Calculated properties

| Compound | Space group | Functional | Result |
|---|---|---|---|
| CaYIrRh3 | R3m | DFT (PBEsol) | volume of the unit cell (hexagonal axes, 18 atoms) 310.6 Å³; volume per atom 17.25 Å³ |
| Cs2Mn2PN | P4mm | r2SCAN meta-GGA | volume of the unit cell 180.3 Å³; number of formula units Z 1; volume per atom 30.05 Å³ |
| cubic antiperovskite Mg3NSb | - | DFT-LDA | unit cell volume (Z = 1) 78.79 Å³ |
| PdPbF6 | R-3m | DFT (PBEsol) | volume of the unit cell (hexagonal axes) 320.2 Å³; number of formula units Z 3 |
| LaHo2TaO7 | Cmcm | r2SCAN meta-GGA | unit cell volume (Z = 4) 598.8 Å³ |
| Y4GaScN6 | C2/m | PET-MAD-S 1.6 (machine-learned potential) | cell volume V 322.5 Å³; number of formula units Z 2; volume per atom 13.44 Å³ |
| CsLa2Te3 | P63/mmc | r2SCAN+rVV10 | unit cell volume (Z = 2) 472.0 Å³; volume per atom 39.33 Å³ |
| AgNbS2 | P63mc | r2SCAN+rVV10 | unit cell volume 144.5 Å³; number of formula units Z 2 |
| Lu3SiSe2 | Immm | r2SCAN meta-GGA | unit cell volume (12 atoms) 273.8 Å³ |
| ZrIrAl | Amm2 | r2SCAN meta-GGA | unit cell volume (24 atoms) 404.9 Å³; volume per atom 16.87 Å³ |
| MgSnP | R-3m | DFT (PBEsol) | cell volume (hexagonal axes) 470.8 Å³; number of formula units Z 6; volume per atom 26.15 Å³ |
| 4H-Cu | P63/mmc | LAK | volume of the conventional unit cell (4 atoms) 48.81 Å³ |
| SrIr2Al3 | Cmcm | r2SCAN meta-GGA | unit cell volume (Z = 4) 455.5 Å³ |
| Co2AgCu3Al2 | R3m | SevenNet-l3i5 (machine-learned potential) | unit-cell volume (hexagonal axes) 303.5 Å³; number of formula units Z 3 |
| Sb3Te2 | C2/m | r2SCAN meta-GGA | volume of the unit cell (10 atoms) 322.6 Å³ |
| CaRh2O6 | P-31m | MACE-MPA-0 (machine-learned potential) | volume of the unit cell (Z = 1) 119.0 Å³ |
| ErAuAl4Si2 | R-3m | r2SCAN meta-GGA | unit cell volume (hexagonal axes) 459.1 Å³; number of formula units Z 3 |
| CsThCuAu3 | P3m1 | r2SCAN meta-GGA | unit cell volume (Z = 1) 169.4 Å³ |
| HP3-SiS2 | - | DFT-LDA | unit-cell volume (Z = 4) 249.2 Å³; volume per atom 20.77 Å³ |
| TaMoN | P4/nmm | DFT (PBEsol) | unit cell volume 72.82 Å³; number of atoms in the cell 6 |
| Sr11LaFe6Mo6O36 | P1 | r2SCAN+U | unit-cell volume (60 atoms) 744.0 Å³ |
| Mo3Mn3IrPt | Pm | DFT-LDA | unit cell volume 105.0 Å³; number of formula units Z 1 |
| cubic Laves phase GdFe2 | - | r2SCAN meta-GGA | unit cell volume 402.5 Å³; number of formula units Z 8 |
| CoFe3B2 | Fmm2 | DFT (PBE) | cell volume 213.8 Å³; number of atoms in the cell 24; volume per atom 8.906 Å³ |
| KPdPS4 | P42/mnm | r2SCAN+rVV10 | unit cell volume (Z = 4) 762.7 Å³ |
| TaPt7 | I4/mmm | DFT (PBEsol) | conventional cell volume (Z = 2) 243.7 Å³; volume per atom 15.23 Å³ |
| LuAlO3 perovskite | - | r2SCAN meta-GGA | cell volume V 198.4 Å³; number of atoms in the cell 20 |
| Pr2Fe3Ga9 | Cmcm | DFT (PBE) | volume of the conventional unit cell (56 atoms) 955.9 Å³ |
| TiMoN2 | Pmma | DFT (PBE) | unit cell volume 79.29 Å³; number of atoms in the cell 8 |
| MgCdSn2P4 | I-4 | HSE06 hybrid DFT | volume of the unit cell 403.2 Å³; number of formula units Z 2 |
| K2HfF6 | P-62m | DFT-LDA | unit cell volume (9 atoms) 114.4 Å³; volume per atom 12.71 Å³ |
| Sr2AuGe2 | C2/m | r2SCAN meta-GGA | volume of the unit cell 532.0 Å³; number of atoms in the cell 20 |